Calculated properties

thallium(III) oxychloride (TlOCl) (Pmmn, orthorhombic) by r²SCAN+rVV10 shifted to the HSE06 gap → index of refraction along a at a wavelength of 589 nm 2.34, refractive index along the b axis at 589 nm 2.31, n (E ∥ c, λ = 589 nm) 2.27